## 6H-Ba4Ta2O9 (No. 176), holes
r²SCAN+SOC results
remark: The holes are so heavy that they may hop rather than move in bands, which the calculation assumes
(PF/τ)_max (300 K): 10 ×10¹⁰ W/(m K² s)
(PF/τ)_max (600 K): 11 ×10¹⁰ W/(m K² s)
(PF/τ)_max (900 K): 11 ×10¹⁰ W/(m K² s)

## RhPdP (P4/nmm)
r2SCAN results
unscreened intraband plasma energy: 2.96 eV
minimum unscreened plasma energy over polarizations: 2.89 eV
lowest plasmon energy: 19.93 eV
total solar absorptance of an opaque surface: 49 %
visible light transmittance of a 10 nm film: 27 %
width of the hyperbolic frequency range: 0.00 eV

## Mn8Co2C (No. 47)
r2SCAN results
average Bader volume per Mn atom: 12.0 Å3
average Bader volume per Co atom: 13.8 Å3
average Bader volume per C atom: 10.8 Å3

## ScHfIn2 (Cmmm)
r2SCAN results
average Bader volume per Sc atom: 13.4 Å3
average Bader volume per Hf atom: 19.5 Å3
average Bader volume per In atom: 27.0 Å3